DFT results

| Compound | Space group | System | Method | Result |
|---|---|---|---|---|
| Hf2Ti2In | Pmmm | +2% biaxial strain in the (001) plane | HLE17 | electronic density of states near the Fermi level (within about 0.2 eV) 1.235 states/eV per atom |
| Hf4AuC2As | P-6m2 | - | LDA | electronic density of states near the Fermi level (within about 0.2 eV) 0.443 states/eV per atom |
| U2BiN2 | I4/mmm | under biaxial strain of +2.4% in the (001) plane | HSE06 | electronic density of states near the Fermi level (within about 0.2 eV) 0.475 states/eV per atom; spin polarisation near the Fermi level 61.70 %; maximum site-projected spin moment 1.409 Bohr magnetons |
| TiNiB | P-3m1 | on the lattice of TiAuB | r2SCAN | electronic density of states near the Fermi level (within about 0.2 eV) 0.669 states/eV per atom |
| SnGe2C | R3m | P = 4 GPa | r²SCAN+SOC | electronic density of states near the Fermi level (within about 0.2 eV) 0.036 states/eV per atom |
| FeCo5Ga4 | P4/mmm | under biaxial strain of +1.6% in the (100) plane | mTASK | electronic density of states near the Fermi level (within about 0.2 eV) 0.329 states/eV per atom; spin polarisation near the Fermi level 31.72 %; maximum site-projected spin moment 3.101 Bohr magnetons |
| Pd4AuCu | P4/mmm | - | HSE06 | electronic density of states near the Fermi level (within about 0.2 eV) 0.577 states/eV per atom |
| Zr3Ti2TaN6 | C2/m | (010) facet, film thickness 14.0 Å | PBEsol | electronic density of states near the Fermi level (within about 0.2 eV) 0.429 states/eV per atom |